Computed values

At the r2SCAN level, the 155Gd Mössbauer spectrum of Gd2TeO6 (space group P212121) shows an average Mössbauer isomer shift (IS) referenced to a source in a matrix of SmPd3 of 0.54 mm/s.